DFT results

bismuth oxyselenide [I4/mmm, No. 139] was studied in SevenNet-0 (machine-learned potential), where its volume of the unit cell equals 190.8 Å³ and its number of formula units Z equals 2. monoammine yttrium borohydride [Cmc21, No. 36] was studied in r²SCAN+rVV10, where its volume of the unit cell (Z = 4) equals 688.0 Å³ and its volume per atom equals 8.600 Å³. Within r²SCAN, InAlRuO6 [P-31c, No. 163] is found to have a volume of the unit cell (18 atoms) of 194.4 Å³. Within GGA-PBE, SnZn4S5 [R3m] is found to have a volume of the unit cell (hexagonal axes, 30 atoms) of 644.1 Å³. Within HSE06+D3, cesium manganese tribromide [P63/mmc, No. 194] is found to have a volume of the unit cell of 316.1 Å³, a number of formula units Z of 2 and a volume per atom of 31.61 Å³. cubic mercury(II) fluoride was studied in r²SCAN, where its volume of the unit cell (12 atoms) equals 170.8 Å³. rock-salt barium monoxide was studied in GGA-PBE, where its volume of the unit cell equals 173.1 Å³ and its number of formula units Z equals 4. AlB2-type manganese diboride was studied in vdW-DF3-opt2, where its volume of the unit cell equals 22.68 Å³, its number of atoms in the cell equals 3 and its volume per atom equals 7.560 Å³. Within PET-OMat-S (machine-learned potential), TaHfWMo [F-43m, No. 216] is found to have a volume of the unit cell (16 atoms) of 282.1 Å³. Within HSE03, Hf4Sn2Bi5Sb [Fmm2, No. 42] is found to have a volume of the unit cell of 1219 Å³ and a number of atoms in the cell of 48. LaFeGe2 [Cmmm, No. 65] was studied in r²SCAN, where its volume of the unit cell equals 324.3 Å³ and its number of formula units Z equals 4. vacancy-ordered double perovskite cesium hexabromotitanate was studied in GGA-PBE, where its volume of the unit cell equals 1360 Å³ and its number of atoms in the cell equals 36. Pd5CdSe [P4/mmm, No. 123] was studied in r²SCAN, where its volume of the unit cell equals 114.7 Å³, its number of atoms in the cell equals 7 and its volume per atom equals 16.39 Å³. TlCuHfSe3 [Cmcm, No. 63] was studied in PET-OMat-S (machine-learned potential), where its volume of the unit cell equals 583.8 Å³, its number of atoms in the cell equals 24 and its volume per atom equals 24.32 Å³. Within r²SCAN, NbCrAlC [P63mc] is found to have a volume of the unit cell of 102.2 Å³ and a number of formula units Z of 2. Within EAM (force field), Mo2Fe [Fmmm] is found to have a volume of the unit cell of 172.8 Å³, a number of formula units Z of 4 and a volume per atom of 14.40 Å³.